Calculations on AlCaCuGa2 (#119) with r2SCAN meta-GGA yield a ħω_p of 5.60 eV, a Fermi-surface rms average of vF of 7.78 ×10⁵ m/s, a ρ0 × λ of 13.0 ×10⁻¹⁶ Ω m², a ħω_p,min of 5.04 eV, a highest plasma frequency ωp in any direction of 5.86 eV and a figure of merit ρλ along the optimal transport axis of 12.3 ×10⁻¹⁶ Ω m². With r2SCAN meta-GGA, we obtain for Fe2NbTi (#123) a ħω_p of 5.28 eV, a Fermi-surface rms average of vF of 4.17 ×10⁵ m/s, a ρ0 × λ of 8.19 ×10⁻¹⁶ Ω m², a ħω_p,min of 5.23 eV, a highest plasma frequency ωp in any direction of 5.38 eV and a figure of merit ρλ along the optimal transport axis of 8.10 ×10⁻¹⁶ Ω m². Calculations on Zr4SiTe5 (C2/m) with r2SCAN+rVV10 yield a ħω_p of 2.66 eV, a Fermi-surface rms average of vF of 4.10 ×10⁵ m/s, a ρ0 × λ of 31.3 ×10⁻¹⁶ Ω m², a ħω_p,min of 1.53 eV, a highest plasma frequency ωp in any direction of 3.47 eV and a figure of merit ρλ along the optimal transport axis of 20.4 ×10⁻¹⁶ Ω m². With r2SCAN meta-GGA, we obtain for Y3AuAl3Ge2 (P-62m) a ħω_p of 3.32 eV, a Fermi-surface rms average of vF of 4.34 ×10⁵ m/s, a ρ0 × λ of 20.5 ×10⁻¹⁶ Ω m², a ħω_p,min of 2.47 eV, a highest plasma frequency ωp in any direction of 3.68 eV and a figure of merit ρλ along the optimal transport axis of 17.3 ×10⁻¹⁶ Ω m². With r2SCAN meta-GGA, we obtain for CrPt2Rh (#123) a ħω_p of 6.51 eV, a Fermi-surface rms average of vF of 4.49 ×10⁵ m/s, a ρ0 × λ of 5.61 ×10⁻¹⁶ Ω m², a ħω_p,min of 6.43 eV, a highest plasma frequency ωp in any direction of 6.68 eV and a figure of merit ρλ along the optimal transport axis of 5.29 ×10⁻¹⁶ Ω m². With r2SCAN meta-GGA, we obtain for MoSb4Ti (#8) a ħω_p of 0.71 eV, a Fermi-surface rms average of vF of 2.05 ×10⁵ m/s, a ρ0 × λ of 225 ×10⁻¹⁶ Ω m², a ħω_p,min of 0.60 eV, a highest plasma frequency ωp in any direction of 0.81 eV and a figure of merit ρλ along the optimal transport axis of 189 ×10⁻¹⁶ Ω m². With r2SCAN meta-GGA, we obtain for AsAuSb2 (#8) a ħω_p of 7.26 eV, a Fermi-surface rms average of vF of 11.9 ×10⁵ m/s, a ρ0 × λ of 11.5 ×10⁻¹⁶ Ω m², a ħω_p,min of 6.09 eV, a highest plasma frequency ωp in any direction of 8.58 eV and a figure of merit ρλ along the optimal transport axis of 8.45 ×10⁻¹⁶ Ω m². Calculations on TaTi (#123) with r2SCAN meta-GGA yield a ħω_p of 4.24 eV, a Fermi-surface rms average of vF of 2.89 ×10⁵ m/s, a ρ0 × λ of 8.86 ×10⁻¹⁶ Ω m², a ħω_p,min of 3.56 eV, a highest plasma frequency ωp in any direction of 4.55 eV and a figure of merit ρλ along the optimal transport axis of 7.64 ×10⁻¹⁶ Ω m².